DFT results

formula, symmetry, functional, result
FePd₃Sb₈, "R-3, no. 148", r²SCAN, "cell volume V (hexagonal axes, Z = 3) 824.4 Å³"
SnGeSSe, "P2₁/m, no. 11", DFT-LDA, cell volume V (8 atoms) 179.8 Å³
C₆HBr₂N₃O₆, "C2, no. 5", r²SCAN+rVV10, cell volume V (Z = 2) 490.8 Å³
Zr₃PtPdNiGa₃, "P-62m, no. 189", MACE-MPA-0 (machine-learned potential), cell volume V 309.5 Å³; number of formula units Z 2
YZnAl₄, "F-43m, no. 216", r²SCAN, cell volume V 455.0 Å³; number of formula units Z 4
MoPt₄, "I4/m, no. 87", DFT-LDA, cell volume V (Z = 2) 147.7 Å³
CaSn2Te3, P-3m1, GGA-PBEsol, cell volume V 188.7 Å³; number of formula units Z 1
Be₃B₂O₆, "C2, no. 5", r²SCAN, cell volume V (22 atoms) 152.0 Å³; volume per atom 6.910 Å³
Tl4RuO4, C2/m, GGA-PBEsol, cell volume V (Z = 2) 343.0 Å³
CaMgSe2, P-4m2, PBEsol+D3(BJ), cell volume V 118.1 Å³; number of formula units Z 1
FePd2Ni6, C2/m, PET-OMat-S (machine-learned potential), cell volume V 215.4 Å³; number of formula units Z 2
MnIr8, I4/mmm, r²SCAN, cell volume V (Z = 2) 253.4 Å³; volume per atom 14.08 Å³
Cs₂CaPbH₆, "P4/mmm, no. 123", r²SCAN, cell volume V 200.2 Å³; number of atoms in the cell 10; volume per atom 20.02 Å³
AuO₂, "Cmcm, no. 63", PBE+D3(BJ), cell volume V (Z = 4) 166.9 Å³
AgSbH₆, "I4/mmm, no. 139", SOGGA, cell volume V (16 atoms) 203.4 Å³
AlIn₃P₄, "P-43m, no. 215", PET-OMat-S (machine-learned potential), cell volume V 198.8 Å³; number of atoms in the cell 8
PtAl₅, "I4/mcm, no. 140", r²SCAN, cell volume V (24 atoms) 403.0 Å³
CsRb₃Sn₄Bi₄, "Cm, no. 8", r²SCAN, cell volume V 1006 Å³; number of formula units Z 2; volume per atom 41.93 Å³
K₂Mn₃S₄, "Ibam, no. 72", r²SCAN, cell volume V (36 atoms) 892.1 Å³; volume per atom 24.78 Å³
ZrTi3S7Se, P3m1, vdW-DF3-opt1, cell volume V 236.0 Å³; number of atoms in the cell 12; volume per atom 19.67 Å³
Cu₂HfO₅, "C2/m, no. 12", r²SCAN, cell volume V 231.0 Å³; number of formula units Z 2
NiCu6, Fmmm, MACE-MPA-0 (machine-learned potential), cell volume V 333.2 Å³; number of atoms in the cell 28
Zr2CoB6, Pbam, r²SCAN, cell volume V 336.6 Å³; number of atoms in the cell 36
Ca3PbI8, P-3m1, PBE+D3(BJ), cell volume V 480.5 Å³; number of formula units Z 1